Simulation summary

crystal, symmetry, case, theory, remark, result
"amorphous B₈C₈₆H₆ (at.%, 3.199 g/cm3)", -, -, r2SCAN with HSE06's shift, a learned potential made the glass; this method failed a lab check: refractive index, refractive index (633 nm) 2.738
Sc3ZrPt12, P4/mmm, -, DFT (r2SCAN), -, V/N 15.9 Å^3/atom
tetragonal BaGa3In4, P4/mmm, -, DFT (r2SCAN), -, real part ε1 of the complex permittivity for 633 nm light -3.9; imaginary part of the dielectric function at 633 nm 28
orthorhombic Cs4O13U2V2, Pmmn, -, r2SCAN shifted to the HSE06 gap with spin–orbit coupling, -, refractive index na at 589 nm 1.92; b-axis refractive index at 589 nm 1.87; RI at 589 nm (along c) 1.91
ZrMoFe4, F-43m, -, DFT (r2SCAN), -, reflectance (λ = 450 nm) 58 %; reflectance (λ = 550 nm) 60 %; reflectance (λ = 633 nm) 60 %; reflectance (λ = 650 nm) 61 %
orthorhombic LiMnNp2O8, Cmmm, -, r2SCAN+U, -, energy above hull (E_hull) 73 meV atom⁻¹; theoretical density 7.60 g/cm^3
hexagonal BSn3Ti5, P6_3/mcm, -, DFT (r2SCAN), -, σ_abs/V for a small spherical nanoparticle in water at λ = 400–700 nm 15 μm²/μm³; σ_abs/V for a small spherical nanoparticle in water at λ = 700–1350 nm 4.8 μm²/μm³
SrInCuS3, Cmcm, -, DFT-PBEsol, -, polycrystalline shear modulus in the Voigt-Reuss-Hill approximation 20.22 GPa; aggregate Young's modulus Y (VRH) 54.44 GPa; ν_VRH 0.346; polycrystalline longitudinal elastic wave velocity vl 4.156 km/s; transverse acoustic velocity vT in polycrystalline form 2.017 km/s
orthorhombic MgGeN2, Pna21, -, DFT (r2SCAN), -, specific heat (300 K) 0.551 J g⁻¹ K⁻¹
orthorhombic AsCs2Li, Cmcm, -, r2SCAN+rVV10, -, average Bader charge of Cs 0.66 e; average Bader charge of Li 0.84 e; average Bader charge of As -2.15 e
tetragonal Fe3HfTa2, P4/mmm, -, DFT (r2SCAN), -, site-resolved magnetic moment (Hf) -0.25 Bohr magnetons
monoclinic Ag2P2S6Zn, C2/c, -, r2SCAN+rVV10, -, b-axis hole effective mass 1.1 m_0; hole mass 4° off the ab-plane normal 2.0 m_0; hole effective mass at 4° from the a axis 2.6 m_0
tetragonal Ca2NiRh3Sb4, P-4m2, -, DFT (r2SCAN), -, partial DOS of Ca 3d states at EF per eV and Ca atom 0.33; partial DOS of Ni 3d states at EF per eV and Ni atom 0.77; partial DOS of Rh 4d states at EF per eV and Rh atom 0.61; partial DOS of Sb 5s states at EF per eV and Sb atom 0.056; partial DOS of Sb 5p states at EF per eV and Sb atom 0.40
triclinic ClCsHORb, P1, -, DFT (LDA), -, average electron effective mass 0.41 m_0
monoclinic F4KRh, C2/c, -, DFT (r2SCAN), -, average electron effective mass 4.40 m_0
Nb3Si0.5Ga1.5, P4/mbm, random mixed crystal, DFT (r2SCAN), -, V/N 16.5 Å^3/atom
orthorhombic CaGa2Mg3, Immm, -, DFT (r2SCAN), -, partial DOS of Ca 3d states at EF per eV and Ca atom 0.31; partial DOS of Ga 4s states at EF per eV and Ga atom 0.018; partial DOS of Ga 4p states at EF per eV and Ga atom 0.58
F-43m AgI(110) on P-4m2 InGaSb2(100) [zincblende (110)], -, -, r2SCAN+rVV10 with dielectric-dependent hybrid r2SCAN band edges, not checked against measurements, band offset VBM(AgI) − VBM(InGaSb2) -1.67 eV; band offset CBM(AgI) − CBM(InGaSb2) 1.24 eV
anti-bixbyite trimagnesium dinitride, -, at 600 K, DFT (r2SCAN), -, lattice thermal conductivity 6.9 W/(m K); isotopically pure lattice thermal conductivity 7.0 W/(m K); κL at 100 nm grain size 5.3 W/(m K); lattice heat diffusivity 2.2 mm²/s; CV 3.12 MJ/(m³ K); heat-capacity-weighted mean anharmonic linewidth relative to frequency (%) 2.5
orthorhombic B2IrMo2, Pnnm, (110) slab, DFT (r2SCAN), -, electron work function 4.47 eV
tetragonal O7RuSr3Ti, I4mm, -, DFT (r2SCAN), -, partial DOS of Sr 4d states at EF per eV and Sr atom 0.015; partial DOS of Ti 3d states at EF per eV and Ti atom 0.029; partial DOS of Ru 4d states at EF per eV and Ru atom 0.86; partial DOS of O 2p states at EF per eV and O atom 0.053
cubic NiPd5Se8, F-43m, -, DFT (r2SCAN), -, bulk modulus B 98 GPa
Zr2Co3Ni, R-3m, -, SevenNet-l3i5 (machine-learned potential), -, V/N 13.8 Å^3/atom
cubic ClCu6O8Tl, Fm-3m, -, DFT (r2SCAN), -, total spin magnetic moment with spin-orbit coupling 1.97 μB per formula unit
Ag2HgSnSe3S, Cm, -, r2SCAN+rVV10, -, average electron effective mass 0.08 m_0
triclinic AcF8HgK2, P-1, -, hybrid DFT (HSE06), -, computed bandgap 2.17 eV
C12H13ClN2O3, P21, -, r2SCAN+rVV10, -, energy above hull (E_hull) 403 meV atom⁻¹; cohesive energy Ec 4.68 eV per atom; theoretical density 1.49 g/cm^3
Pd2HfGa, Pmmn, -, DFT (r2SCAN), -, average Bader volume of Pd 18.3 Å^3; average Bader volume of Hf 13.0 Å^3; average Bader volume of Ga 14.7 Å^3
K2TeF7, C2/c, -, DFT (r2SCAN), -, net spin moment 0.00 Bohr magnetons per atom
orthorhombic CuPt2Zr, Pmmn, -, DFT (r2SCAN), -, electron occupation of the 4d subshell per zirconium atom 3.0; Zr 4d-band center vs. EF (occupied states) -3.18 eV; electron occupation of the 5d subshell per platinum atom 9.0; Pt 5d-band center vs. EF (occupied states) -3.61 eV; electron occupation of the 3d subshell per copper atom 9.7; Cu 3d-band center vs. EF (occupied states) -2.87 eV
monoclinic ZrO2, P21/c, vacancy of Zr next to interstitial H, hybrid DFT (HSE06), -, metastable (-2/-1) double acceptor level above the valence band 2.08 eV; metastable (-2/-1) double acceptor level below the conduction band 3.13 eV; metastable (-3/-2) triple acceptor level above the valence band 1.47 eV; metastable (-3/-2) triple acceptor level below the conduction band 3.74 eV
weberite-type Ag2CrF7Mg, Imma, -, r2SCAN+U, -, energy above hull (E_hull) 0.0 meV atom⁻¹; theoretical density 4.94 g/cm^3